Simulation summary

r2SCAN gives ZrTi<sub>5</sub>Pd<sub>6</sub> (space group Cmmm) an electronic density of states at the Fermi level N(E<sub>F</sub>) of 0.86 per eV per atom.
r2SCAN gives Sc<sub>2</sub>HfRh<sub>3</sub>Si<sub>3</sub> (space group Amm2) an electronic density of states at the Fermi level N(E<sub>F</sub>) of 0.47 per eV per atom.
r2SCAN predicts that HfZr<sub>5</sub>C<sub>5</sub> (space group C2/m) has an electronic density of states at the Fermi level N(E<sub>F</sub>) of 0.32 per eV per atom.
r2SCAN predicts that Sr3Pt2Sn4 (space group C2/m) has an electronic density of states at the Fermi level N(E<sub>F</sub>) of 0.44 per eV per atom.
r2SCAN predicts that YbPtAl (space group Pnma) has an electronic density of states at the Fermi level N(E<sub>F</sub>) of 0.93 per eV per atom.
r2SCAN gives CaF2-type PtAl<sub>2</sub> an electronic density of states at the Fermi level N(E<sub>F</sub>) of 0.38 per eV per atom.
r2SCAN predicts that Sc12Ni6Au (space group Im-3) has an electronic density of states at the Fermi level N(E<sub>F</sub>) of 0.92 per eV per atom.
r2SCAN gives LaMg4Pd (space group Pmma) an electronic density of states at the Fermi level N(E<sub>F</sub>) of 0.71 per eV per atom.